According to EAM (force field), Fe₄Pt₅Ni₇ [P4̄m2] has a cell volume V (16 atoms) of 190.2 Å³. At the r2SCAN+rVV10 level, B₂SO₆ [C2] shows a cell volume V (Z = 2) of 161.8 Å³ and a volume per atom of 8.990 Å³. According to PET-OMat-S (machine-learned potential), W3Ag [Immm] has a cell volume V (Z = 2) of 131.8 Å³. At the PET-OMat-S (machine-learned potential) level, AlB2-type MnB₂ shows a cell volume V (Z = 1) of 22.64 Å³.